[r2SCAN+rVV10] Ca3Bi2Te6 [R-3m], (0001) surface, ending in Te over Bi: outer atoms move out from slab middle (Te) = -0.02 Å
[r2SCAN meta-GGA] SrCu₂Ga(0001) surface [R3̄m], terminated by a half-occupied layer of Sr, with Cu beneath: outer atoms move out from slab middle (Sr) = -0.29 Å
[r2SCAN+U] CoNbO₄(001) surface [C2/m], terminated by 2 O, with Co beneath: outer atoms move out from slab middle (O) = -0.02 Å
[r2SCAN meta-GGA] Mn₃Se₄(011) surface [P1̄], Se-terminated, with Mn beneath: outer atoms move out from slab middle (Se) = 0.02 Å
[r2SCAN+rVV10] LaAuSe2 [Pbcm], (110) surface, ending in Se over La: outer atoms move out from slab middle (Se) = 0.05 Å
[r2SCAN meta-GGA] CeRh₂P₂(112) surface [P4/nmm], Rh-terminated, with P beneath: outer atoms move out from slab middle (Rh) = -0.65 Å
[r2SCAN+rVV10] In₄Se₃S₂(312̄) surface [C2/m], S-terminated, with In₄Se₃ beneath: outer atoms move out from slab middle (S) = 0.61 Å
[r2SCAN+rVV10] AgNbO(SeO₃)₂(310) surface [Cmcm], terminated by OSe (out of O₂Se), with 2 O, a half-occupied layer of Ag, Se, 2 O, O (out of O₂Se) and Nb₂O₂ beneath: outer atoms move out from slab middle (Se) = 0.06 Å, outer atoms move out from slab middle (O) = 0.67 Å
[r2SCAN meta-GGA] Sr₂CaAg₂(110) surface [P4/mbm], terminated by a half-occupied layer of Ca, with Sr beneath: outer atoms move out from slab middle (Ca) = -0.05 Å
[r2SCAN meta-GGA] PdF4 [Fdd2], (010) surface, ending in half a plane of F over half a plane of F and Pd (remark: The electron affinity lies outside the usual range, so it may be wrong): outer atoms move out from slab middle (F) = -0.49 Å